DFT results

Task: estimate the r²SCAN shifted to the HSE06 gap result for ZnSc2(SeO3)4 (#7).
Answer: refractive index at 589 nm (along b) 1.84, refractive index at 589 nm (at 17° from c) 1.84 and refractive index at 589 nm (at 14° from a) 1.88

Q: What does r2SCAN meta-GGA give for Zn4SeS3 (#160)?
A: The isochoric specific heat at 298 K is 0.418 J/(g K).

Q: What does r²SCANh give for CdGaSbS (#29)?
A: The volume is 26.8 Å³ per atom.

Task: estimate the r2SCAN meta-GGA result for K2YNb5O15 (P4/mbm).
Answer: energy of formation -2.96 eV per atom

Task: estimate the r2SCAN meta-GGA result for AuScAs2O7 (C2).
Answer: mean Bader charge (Au) 0.57 e, mean Bader charge (Sc) 2.21 e, mean Bader charge (As) 2.86 e and mean Bader charge (O) -1.22 e

Q: What does HSE06 with spin–orbit coupling give for electrons in BaCu2SnSe4 (#40)?
A: The highest power factor over relaxation time (with a coefficient of at least 100 microvolt per K, 300 K) is 6.0 ×10¹⁰ W/(m K² s).

Q: What does r2SCAN meta-GGA give for KGaSnSe4 (#23)?
A: The cohesive energy is 3.28 eV per atom.

Q: What does PET-OMat-S (machine-learned potential) give for Pb4Se5S3 (#8)?
A: The energy of formation is -0.01 eV per atom.

Q: What does r2SCAN meta-GGA give for CaGaTeO6 (#163)?
A: The mean Bader charge (Ca) is 1.68 e, the mean Bader charge (Ga) is 2.01 e, the mean Bader charge (Te) is 3.44 e and the mean Bader charge (O) is -1.19 e.

Task: estimate the r2SCAN meta-GGA result for Fe2AlB2 (#65).
Answer: mean on site force constant (Fe) 242 N/m, mean on site force constant (Al) 168 N/m and mean on site force constant (B) 263 N/m

Task: estimate the r2SCAN meta-GGA result for non-crystalline cobalt-iron-hafnium-silicon (53 at.% Co, 27 at.% Fe, 14 at.% Hf and 6 at.% Si) (remark: a learned potential made the glass).
Answer: harmonic heat capacity (100 K) 0.193 J/(g K), harmonic heat capacity (150 K) 0.255 J/(g K), harmonic heat capacity (200 K) 0.287 J/(g K), harmonic heat capacity (250 K) 0.304 J/(g K), harmonic heat capacity (300 K) 0.315 J/(g K) and harmonic heat capacity (400 K) 0.326 J/(g K)

Task: estimate the r²SCAN+U result for Li3V2F8 (#14).
Answer: field gradient Vzz (V) -4.50 ×10²¹ V/m², field gradient's asymmetry (V) 0.83, quadrupole coupling size (V) 5.65 MHz and highest NQR line (V) 1.12 MHz